Simulation summary

Formula	Space group	System	Functional	Remark	Result	observed
Co2C	Pnnm	+1.2% uniaxial strain along [100]	HSE06	-	wavenumber of the lowest-lying optical phonon at the Brillouin zone centre (negative if imaginary) 136.1 cm⁻¹	-
monoclinic La6O5N	C2/m	-	r²SCAN	-	stiffness coefficient c44 78.6 GPa; stiffness coefficient c55 78.5 GPa; stiffness coefficient c66 65.6 GPa; stiffness coefficient c15 -17.7 GPa; stiffness coefficient c25 17.6 GPa; stiffness coefficient c35 0.3 GPa	-
orthorhombic InS	Pnnm	-	r²SCAN	-	ΔH_f -0.70 eV atom⁻¹	formation enthalpy = -33 kcal/mol (298 K)
BaFe2Nb4O14	P-1	-	r²SCAN+U shifted to the HSE06 gap	-	n at 589 nm along the indicatrix axis 32° from the crystallographic c axis 1.92; RI at 589 nm (vibration direction 26° from b) 1.96; n (λ = 589 nm, E at 32° to a) 1.99	-
monoclinic BiBO3	P2_1/c	O interstitial, in the growth regime where the defect forms most readily	r²SCAN with HSE06 band edges	further charges may be stable	formation energy (charge 0, Fermi level at VBM) 2.50 eV; formation energy (charge -1, Fermi level at VBM) 3.16 eV; formation energy (charge -2, Fermi level at VBM) 4.47 eV	-
BaSrTi2O6 (110) [perovskite (100)] covered by ZrSiS (001)	-	-	r²SCAN+rVV10	-	shortest nearest-neighbor distance across the interface 2.97 Å; interfacial dipole -0.15 eV	-
CaScIn2	Fm-3m	-	r²SCAN	-	wavelength of the reflectance dip 700 nm; reflectivity at the dip 48 %	-
monoclinic AlSrSb2	C2/c	-	r²SCAN+rVV10	-	conduction-band effective mass 22° off the bc-plane normal 0.13 m0; electron effective mass m_e* at 7° to [10−1] 2.2 m0; effective electron mass in the b direction 2.5 m0	-
rhombohedral AlCu2Pt2	R-3m	neutral Al vacancy defect, 35 atoms per supercell	r²SCAN+rVV10+SOC	-	density of states within about 0.4 eV of the Fermi energy 0.514 states/eV per atom	-
NaHF2 (01-12) covered by MgCu2 (110)	-	-	r²SCAN+rVV10	this method failed a lab check: work of separation	separation work 0.47 J/m2	-
tetragonal CdCuTl2F6	I4/mmm	-	r²SCAN+U	-	electric field gradient V_zz at Cd -6.38 ×10²¹ V/m²; cadmium electric field gradient (EFG) asymmetry parameter 0.00	-
orthorhombic Cu5FeZr6	Immm	cell parameters taken from Zr6FeCd5	r²SCAN	-	magnetic moment 0.23 μB per atom	-